BaSi2 (space group Pbcm) | LAK | magnetic moment: 0.00 μB per atom
Fe3GaSb (space group No. 187) | DFT-r2SCAN | magnetic moment: 1.44 μB per atom
AcCoC2 (space group Amm2) | DFT-r2SCAN | magnetic moment: 0.00 μB per atom
Cd12Zn4OTe15 (space group No. 160) | HSEsol | magnetic moment: 0.00 μB per atom
La5Co2Zn2 (space group No. 64) | DFT-r2SCAN | magnetic moment: 0.00 μB per atom
Co2Al2Ge (space group P-3m1) | DFT-r2SCAN | magnetic moment: 0.00 μB per atom
NiC2N2SeS (space group Cm) | r2SCAN+SOC | magnetic moment: 0.29 μB per atom
Sr2NiPt4Ga3 (space group No. 115) | DFT-r2SCAN | magnetic moment: 0.05 μB per atom